crystal; space group; theory; result
ordered BaTe0.25S0.75; #65; r2SCAN+rVV10; "vibrational free energy at 50 K 21 meV atom⁻¹; vibrational free energy at 100 K 14 meV atom⁻¹; vibrational free energy at 200 K -13 meV atom⁻¹; vibrational free energy at 298 K -51 meV atom⁻¹; vibrational free energy at 600 K -213 meV atom⁻¹; vibrational free energy at 1000 K -487 meV atom⁻¹"
ottemannite Sn2S3; -; r2SCAN+rVV10; "vibrational free energy at 50 K 34 meV atom⁻¹; vibrational free energy at 100 K 30 meV atom⁻¹; vibrational free energy at 200 K 10 meV atom⁻¹; vibrational free energy at 298 K -19 meV atom⁻¹; vibrational free energy at 600 K -151 meV atom⁻¹; vibrational free energy at 1000 K -386 meV atom⁻¹"
ordered ZnSe0.25S0.75; #215; DFT (r2SCAN); "vibrational free energy at 50 K 36 meV atom⁻¹; vibrational free energy at 100 K 33 meV atom⁻¹; vibrational free energy at 200 K 16 meV atom⁻¹; vibrational free energy at 298 K -11 meV atom⁻¹; vibrational free energy at 600 K -137 meV atom⁻¹; vibrational free energy at 1000 K -362 meV atom⁻¹"
NaRbO; #129; DFT (r2SCAN); "vibrational free energy at 50 K 33 meV atom⁻¹; vibrational free energy at 100 K 29 meV atom⁻¹; vibrational free energy at 200 K 10 meV atom⁻¹; vibrational free energy at 298 K -20 meV atom⁻¹; vibrational free energy at 600 K -153 meV atom⁻¹; vibrational free energy at 1000 K -389 meV atom⁻¹"
AlInO3; #62; DFT (r2SCAN); "vibrational free energy at 50 K 75 meV atom⁻¹; vibrational free energy at 100 K 74 meV atom⁻¹; vibrational free energy at 200 K 67 meV atom⁻¹; vibrational free energy at 298 K 54 meV atom⁻¹; vibrational free energy at 600 K -20 meV atom⁻¹; vibrational free energy at 1000 K -174 meV atom⁻¹"
double perovskite ScBa2SbO6; -; DFT (r2SCAN); "vibrational free energy at 50 K 58 meV atom⁻¹; vibrational free energy at 100 K 56 meV atom⁻¹; vibrational free energy at 200 K 45 meV atom⁻¹; vibrational free energy at 298 K 26 meV atom⁻¹; vibrational free energy at 600 K -69 meV atom⁻¹; vibrational free energy at 1000 K -253 meV atom⁻¹"
Zn2PN3; Cmc21; DFT (r2SCAN); "vibrational free energy at 50 K 87 meV atom⁻¹; vibrational free energy at 100 K 86 meV atom⁻¹; vibrational free energy at 200 K 79 meV atom⁻¹; vibrational free energy at 298 K 66 meV atom⁻¹; vibrational free energy at 600 K -6 meV atom⁻¹; vibrational free energy at 1000 K -154 meV atom⁻¹"
AuFeO4; #109; r2SCAN+U; "vibrational free energy at 50 K 69 meV atom⁻¹; vibrational free energy at 100 K 68 meV atom⁻¹; vibrational free energy at 200 K 60 meV atom⁻¹; vibrational free energy at 298 K 45 meV atom⁻¹; vibrational free energy at 600 K -37 meV atom⁻¹; vibrational free energy at 1000 K -200 meV atom⁻¹"
ordered BeSiAs1.5P0.5; #5; DFT (r2SCAN); "vibrational free energy at 50 K 60 meV atom⁻¹; vibrational free energy at 100 K 58 meV atom⁻¹; vibrational free energy at 200 K 49 meV atom⁻¹; vibrational free energy at 298 K 31 meV atom⁻¹; vibrational free energy at 600 K -60 meV atom⁻¹; vibrational free energy at 1000 K -238 meV atom⁻¹"
SnGaSr; #194; DFT (r2SCAN); "vibrational free energy at 50 K 21 meV atom⁻¹; vibrational free energy at 100 K 14 meV atom⁻¹; vibrational free energy at 200 K -12 meV atom⁻¹; vibrational free energy at 298 K -51 meV atom⁻¹; vibrational free energy at 600 K -212 meV atom⁻¹; vibrational free energy at 1000 K -486 meV atom⁻¹"
ZnInGaS4; I-4; DFT (r2SCAN); "vibrational free energy at 50 K 39 meV atom⁻¹; vibrational free energy at 100 K 36 meV atom⁻¹; vibrational free energy at 200 K 19 meV atom⁻¹; vibrational free energy at 298 K -7 meV atom⁻¹; vibrational free energy at 600 K -130 meV atom⁻¹; vibrational free energy at 1000 K -351 meV atom⁻¹"
TaOI2; #12; r2SCAN+rVV10; "vibrational free energy at 50 K 34 meV atom⁻¹; vibrational free energy at 100 K 29 meV atom⁻¹; vibrational free energy at 200 K 8 meV atom⁻¹; vibrational free energy at 298 K -25 meV atom⁻¹; vibrational free energy at 600 K -165 meV atom⁻¹; vibrational free energy at 1000 K -409 meV atom⁻¹"
CaMn3Cl8; R-3m; r2SCAN+U+rVV10; "vibrational free energy at 50 K 30 meV atom⁻¹; vibrational free energy at 100 K 27 meV atom⁻¹; vibrational free energy at 200 K 7 meV atom⁻¹; vibrational free energy at 298 K -23 meV atom⁻¹; vibrational free energy at 600 K -158 meV atom⁻¹; vibrational free energy at 1000 K -397 meV atom⁻¹"
CuAlSe2; R3m; DFT (r2SCAN); "vibrational free energy at 50 K 32 meV atom⁻¹; vibrational free energy at 100 K 27 meV atom⁻¹; vibrational free energy at 298 K -25 meV atom⁻¹; vibrational free energy at 600 K -164 meV atom⁻¹; vibrational free energy at 1000 K -408 meV atom⁻¹"
Sr2AlNbO6; Fm-3m; DFT (r2SCAN); "vibrational free energy at 50 K 65 meV atom⁻¹; vibrational free energy at 100 K 64 meV atom⁻¹; vibrational free energy at 200 K 54 meV atom⁻¹; vibrational free energy at 298 K 38 meV atom⁻¹; vibrational free energy at 600 K -50 meV atom⁻¹; vibrational free energy at 1000 K -222 meV atom⁻¹"
Cs2KMnC6N6; #14; DFT (r2SCAN); "vibrational free energy at 50 K 86 meV atom⁻¹; vibrational free energy at 100 K 81 meV atom⁻¹; vibrational free energy at 200 K 63 meV atom⁻¹; vibrational free energy at 298 K 37 meV atom⁻¹; vibrational free energy at 600 K -79 meV atom⁻¹; vibrational free energy at 1000 K -285 meV atom⁻¹"
TaNbO2N2; C2/m; DFT (r2SCAN); "vibrational free energy at 50 K 71 meV atom⁻¹; vibrational free energy at 100 K 70 meV atom⁻¹; vibrational free energy at 200 K 61 meV atom⁻¹; vibrational free energy at 298 K 45 meV atom⁻¹; vibrational free energy at 600 K -39 meV atom⁻¹; vibrational free energy at 1000 K -206 meV atom⁻¹"
LaZnAl11O19; P63mc; DFT (r2SCAN); "vibrational free energy at 50 K 88 meV atom⁻¹; vibrational free energy at 100 K 88 meV atom⁻¹; vibrational free energy at 200 K 83 meV atom⁻¹; vibrational free energy at 298 K 74 meV atom⁻¹; vibrational free energy at 600 K 12 meV atom⁻¹; vibrational free energy at 1000 K -122 meV atom⁻¹"
NH4ZnBP2O8; #2; DFT (r2SCAN); "vibrational free energy at 50 K 156 meV atom⁻¹; vibrational free energy at 100 K 155 meV atom⁻¹; vibrational free energy at 200 K 149 meV atom⁻¹; vibrational free energy at 298 K 138 meV atom⁻¹; vibrational free energy at 600 K 79 meV atom⁻¹; vibrational free energy at 1000 K -43 meV atom⁻¹"
RhFeMgO4; #91; r2SCAN+U; "vibrational free energy at 50 K 71 meV atom⁻¹; vibrational free energy at 100 K 71 meV atom⁻¹; vibrational free energy at 200 K 64 meV atom⁻¹; vibrational free energy at 298 K 51 meV atom⁻¹; vibrational free energy at 600 K -25 meV atom⁻¹; vibrational free energy at 1000 K -180 meV atom⁻¹"
HfTiF6; R-3m; r2SCAN+U; "vibrational free energy at 50 K 47 meV atom⁻¹; vibrational free energy at 100 K 44 meV atom⁻¹; vibrational free energy at 200 K 28 meV atom⁻¹; vibrational free energy at 298 K 4 meV atom⁻¹; vibrational free energy at 600 K -112 meV atom⁻¹; vibrational free energy at 1000 K -322 meV atom⁻¹"
Zn3BeTe4; I-42m; r2SCAN+rVV10; "vibrational free energy at 50 K 30 meV atom⁻¹; vibrational free energy at 100 K 24 meV atom⁻¹; vibrational free energy at 200 K 2 meV atom⁻¹; vibrational free energy at 298 K -31 meV atom⁻¹; vibrational free energy at 600 K -176 meV atom⁻¹; vibrational free energy at 1000 K -427 meV atom⁻¹"
AlBa3Sb3; #64; r2SCAN+rVV10; "vibrational free energy at 50 K 19 meV atom⁻¹; vibrational free energy at 100 K 11 meV atom⁻¹; vibrational free energy at 200 K -20 meV atom⁻¹; vibrational free energy at 298 K -61 meV atom⁻¹; vibrational free energy at 600 K -234 meV atom⁻¹; vibrational free energy at 1000 K -523 meV atom⁻¹"
Pd3Mn2O8; #12; r2SCAN+U; "vibrational free energy at 50 K 69 meV atom⁻¹; vibrational free energy at 100 K 67 meV atom⁻¹; vibrational free energy at 200 K 60 meV atom⁻¹; vibrational free energy at 298 K 45 meV atom⁻¹; vibrational free energy at 600 K -36 meV atom⁻¹; vibrational free energy at 1000 K -199 meV atom⁻¹"
CuB4O7; #63; DFT (r2SCAN); "vibrational free energy at 50 K 123 meV atom⁻¹; vibrational free energy at 100 K 122 meV atom⁻¹; vibrational free energy at 200 K 120 meV atom⁻¹; vibrational free energy at 298 K 113 meV atom⁻¹; vibrational free energy at 600 K 68 meV atom⁻¹; vibrational free energy at 1000 K -39 meV atom⁻¹"
Cs2ZrI6O18; #148; DFT (r2SCAN); "vibrational free energy at 50 K 59 meV atom⁻¹; vibrational free energy at 100 K 55 meV atom⁻¹; vibrational free energy at 200 K 40 meV atom⁻¹; vibrational free energy at 298 K 16 meV atom⁻¹; vibrational free energy at 600 K -94 meV atom⁻¹; vibrational free energy at 1000 K -295 meV atom⁻¹"
TaO5As; #85; DFT (r2SCAN); "vibrational free energy at 50 K 77 meV atom⁻¹; vibrational free energy at 100 K 76 meV atom⁻¹; vibrational free energy at 200 K 67 meV atom⁻¹; vibrational free energy at 298 K 52 meV atom⁻¹; vibrational free energy at 600 K -29 meV atom⁻¹; vibrational free energy at 1000 K -191 meV atom⁻¹"
MnP-type PdSi; -; DFT (r2SCAN); "vibrational free energy at 50 K 38 meV atom⁻¹; vibrational free energy at 100 K 36 meV atom⁻¹; vibrational free energy at 200 K 21 meV atom⁻¹; vibrational free energy at 298 K -5 meV atom⁻¹; vibrational free energy at 600 K -123 meV atom⁻¹; vibrational free energy at 1000 K -340 meV atom⁻¹"
CeCs2Cl6; #164; r2SCAN+rVV10; "vibrational free energy at 50 K 21 meV atom⁻¹; vibrational free energy at 100 K 13 meV atom⁻¹; vibrational free energy at 200 K -17 meV atom⁻¹; vibrational free energy at 298 K -58 meV atom⁻¹; vibrational free energy at 600 K -227 meV atom⁻¹; vibrational free energy at 1000 K -511 meV atom⁻¹"
Zr2HfMg3N6; #12; DFT (r2SCAN); "vibrational free energy at 50 K 68 meV atom⁻¹; vibrational free energy at 100 K 67 meV atom⁻¹; vibrational free energy at 200 K 60 meV atom⁻¹; vibrational free energy at 298 K 46 meV atom⁻¹; vibrational free energy at 600 K -34 meV atom⁻¹; vibrational free energy at 1000 K -195 meV atom⁻¹"
PdAgF6; #2; DFT (r2SCAN); "vibrational free energy at 50 K 52 meV atom⁻¹; vibrational free energy at 100 K 49 meV atom⁻¹; vibrational free energy at 200 K 36 meV atom⁻¹; vibrational free energy at 298 K 13 meV atom⁻¹; vibrational free energy at 600 K -94 meV atom⁻¹; vibrational free energy at 1000 K -293 meV atom⁻¹"
VCoMg14O16; #123; r2SCAN+U; "vibrational free energy at 50 K 73 meV atom⁻¹; vibrational free energy at 100 K 72 meV atom⁻¹; vibrational free energy at 200 K 68 meV atom⁻¹; vibrational free energy at 298 K 57 meV atom⁻¹; vibrational free energy at 600 K -13 meV atom⁻¹; vibrational free energy at 1000 K -160 meV atom⁻¹"